Simulation summary

| compound | symmetry | system | method | remark | bulk modulus K [GPa] |
|---|---|---|---|---|---|
| Zr3Ti3CuSe2 | P-62m | - | GGA-PBEsol | - | 142 |
| K2MnBr4 | I4/mmm | - | HSE06 | not the ground state | 18 |
| Sc3MnPd12 | P4/mmm | - | r²SCAN | - | 159 |
| Zr6NbRh2 | C2/m | - | r²SCAN | - | 119 |
| LaAg6Ga2 | P4/mmm | - | r²SCAN | - | 89 |
| CsRbThPbS4 | P2/m | - | MACE-MPA-0+D3(BJ) (machine-learned potential) | - | 37 |
| Sc3Mg2Zr | P4/mmm | - | r²SCAN | - | 57 |
| YBiO3 | P3m1 | 1 + 1 superlattice | GGA-PBEsol | - | 133 |
| Sc3FeIn | Pm-3m | - | PET-OMat-S (machine-learned potential) | - | 64 |
| Cs2KRbSeS | I212121 | - | GGA-PBEsol | - | 16 |
| C15 ThRu2 | - | - | r²SCAN | - | 178 |
| Sc3RuGaAl2Ge2 | Amm2 | - | r²SCAN | - | 111 |
| MnCu8Zn2 | P-1 | - | r²SCAN | - | 143 |
| La3CuAg2In3 | P-62m | - | r²SCAN | - | 64 |
| Y2MnO4(AsO4) | I-4m2 | - | r²SCAN+U | - | 137 |
| Sr3Pd7Ga2 | R-3m | - | r²SCAN | - | 92 |
| Co5Zn | P-62m | - | r²SCAN | - | 198 |
| Mo15Se19 | P63/m | - | r²SCAN | - | 36 |
| ScCo6Ge4Si2 | P6/mmm | - | r²SCAN | - | 191 |
| BaMgGaSn2 | I-4m2 | - | r²SCAN | - | 41 |
| La3Ag3Ga8 | Immm | - | r²SCAN | - | 77 |
| LaPd4In2 | I4/mmm | - | r²SCAN | - | 117 |
| Ti4CoBi2 | I4/mcm | - | r²SCAN | - | 87 |
| Dy3CuSiSe7 | P63 | - | r²SCAN | - | 61 |
| K2CdSiO4 | Pca21 | - | r²SCAN | - | 58 |
| Ca3Pt4Zn4 | Immm | - | r²SCAN | - | 96 |
| BaZrWN4 | P21/m | - | r²SCAN | - | 75 |
| AgBiPdS3 | P212121 | - | r²SCAN | - | 36 |
| SrCu5Te6 | C2/m | - | PET-MAD-S 1.6 (machine-learned potential) | - | 48 |
| Rh3Te4 | Fd-3m | - | r²SCAN | - | 103 |
| V4Al23 | P63/mmc | - | r²SCAN | - | 108 |
| LiV6O7 | R-3m | - | r²SCAN | - | 169 |